DFT results

- PtAuAg₂ (#187): r2SCAN volume of the unit cell (Z = 1) 66.64 Å³
- PdAg₇ (#25): GFN1-xTB (tight binding) volume of the unit cell 148.3 Å³, number of atoms in the cell 8
- MoSiP₄ (#160): r2SCAN volume of the unit cell (hexagonal axes, Z = 3) 301.7 Å³
- CaGe₂Al₂ (#129): r2SCAN volume of the unit cell (Z = 2) 210.1 Å³, volume per atom 21.01 Å³
- LiCuH₂ (#122): PBE volume of the unit cell (Z = 4) 137.8 Å³
- SnO₂ (tin dioxide) (#137): rigid-ion Morse (force field) volume of the unit cell (6 atoms) 70.58 Å³
- SnSiO4 (F-43m): SevenNet-l3i5 (machine-learned potential) volume of the unit cell 546.2 Å³, number of formula units Z 4
- Al₄SbAs₃ (#4): PBEsol volume of the unit cell 354.6 Å³, number of formula units Z 2
- ZrAuF₆ (#225): PBEsol volume of the unit cell 613.7 Å³, number of atoms in the cell 32
- ThCoPb (#189): r2SCAN volume of the unit cell 197.3 Å³, number of formula units Z 3
- InAl₄PAs₄ (#44): HSE06 volume of the unit cell 468.4 Å³, number of formula units Z 2
- MgRu₂Al₃ (#123): PBEsol volume of the unit cell 87.95 Å³, number of atoms in the cell 6